Calculations on cubic Cd3Pd in Pm-3m, #221 with PBE yield a conventional cell volume of 76.73 Å³ and a number of atoms in the cell of 4.
With r2SCAN+rVV10, we obtain for trigonal Br7SY3 in P3m1, #156 a unit cell volume of 356.0 Å³, a number of formula units Z of 1 and a volume per atom of 32.36 Å³.